First-principles data

According to PET-OMat-S (machine-learned potential), hexagonal tungsten molybdenum carbide (W4MoC5) (space group P-6m2, No. 187) (remark: without LO-TO splitting) has an ω_max(Γ) of 739 cm-1.
According to HSE06+SOC, n-type carriers in triclinic H5As3O10 (space group P-1, No. 2) has a Seebeck coefficient at 900 K and a carrier concentration of 1e+18 cm⁻³ of -557 μV/K, a Seebeck coefficient at 900 K and a carrier concentration of 1e+19 cm⁻³ of -360 μV/K and a Seebeck coefficient at 900 K and a carrier concentration of 1e+20 cm⁻³ of -175 μV/K.
At the r2SCAN meta-GGA level, orthorhombic yttrium iron carbide (Y2FeC4) (space group Ibam, No. 72) shows an average linear TEC at T = 100 K of 2.9 ×10⁻⁶ K⁻¹, an average linear TEC at T = 200 K of 5.6 ×10⁻⁶ K⁻¹, an average linear TEC at T = 300 K of 7.1 ×10⁻⁶ K⁻¹, an average linear TEC at T = 400 K of 7.8 ×10⁻⁶ K⁻¹, an average linear TEC at T = 500 K of 8.2 ×10⁻⁶ K⁻¹ and an average linear TEC at T = 700 K of 8.6 ×10⁻⁶ K⁻¹.
At the r2SCAN+U and HSE06 level, tetragonal strontium yttrium iron oxide (Sr2YFe3O8) (space group P4/mmm, No. 123) shows a highest infrared-active longitudinal optical mode frequency of 733 cm-1.
At the HSE06+SOC level, n-type carriers in tetragonal aluminum antimonide (AlSb) (space group P4_2/mnm, No. 136) shows a peak thermoelectric power factor per relaxation time at 300 K for a thermopower magnitude of 100 μV/K or more of 4.2 ×10¹⁰ W/(m K² s) and a peak thermoelectric power factor per relaxation time at 600 K for a thermopower magnitude of 100 μV/K or more of 23 ×10¹⁰ W/(m K² s).
At the HSE06 hybrid DFT level, a missing O atom in trigonal magnesium zinc oxide (MgZnO2) (space group P3m1, No. 156) (position 1a, x/a = 0, y/b = 0, z/c = 0.61) (remark: further charges may be stable) shows a (+2/0) level relative to the valence band maximum of 1.94 eV and a (+2/0) level's depth below the conduction band minimum of 1.59 eV.
At the r2SCAN+rVV10 level, triclinic indium niobium molybdenum oxide (In16Nb15MoO48) (space group P1, No. 1) (remark: the magnetic order is undecided) shows a magnetic moment of 0.01 μ_B/atom.
At the r2SCAN+rVV10 level, K2Tl2Te2Se (space group C2/m) shows a plasma frequency ωp of 0.73 eV, a vF,rms of 4.17 ×10⁵ m/s, a ρλ of 461 ×10⁻¹⁶ Ω m², a lowest plasma frequency ωp of 0.21 eV, a maximum plasma energy ħω_p of 1.19 eV and a resistivity × MFP along the best axis of 191 ×10⁻¹⁶ Ω m².
At the r2SCAN+rVV10 level, an orthorhombic MgZn3N2I2(0 2 1) slab (space group Pbca, No. 61) (remark: may be polar) shows a surface energy σ of 0.72 J m⁻².
At the r2SCAN+rVV10 level, NaLiPo (space group Pnma) shows a CBM effective mass of 0.15 m0.
At the PET-MAD-S 1.6 (machine-learned potential) level, monoclinic BaSrBi2B2S8 (space group Cm, No. 8) shows a Γ-point frequency of the computational cell's topmost phonon branch of 908.9 cm-1.
According to HSE06 hybrid DFT, monoclinic barium copper cadmium oxide (Ba2Cu2Cd2O5) (space group C2/m, No. 12) has a bulk elastic modulus of 76 GPa.